First-principles data

Task: estimate the DFT (LDA) result for intermetallic Fe3CoPt3Ni (P2/m) (remark: another spin order may be lower).
Answer: net magnetic moment 11.68 μB per formula unit

Task: estimate the DFT (PBE) result for YPt2 (Fd-3m).
Answer: magnetic moment 0.00 μB per formula unit

Task: estimate the DFT (r2SCAN) result for intermetallic ReNi2Ir2 (C2/m).
Answer: total spin moment per formula unit 0.00 μB

Task: estimate the DFT (PBEsol) result for intermetallic FeCo2Ni2Pd3 (Pm) (remark: another spin order may be lower).
Answer: total spin moment 8.64 μB per formula unit